Calculated properties

When In3AlTe6 in Cm, No. 8 is calculated with DFT (LDA), the cell volume V is 612.5 Å³ and the number of formula units Z is 2.
We ran DFT (r2SCAN) on Sr4LaO(BO3)3 in Cm, No. 8 and found that its cell volume V (Z = 2) is 525.2 Å³.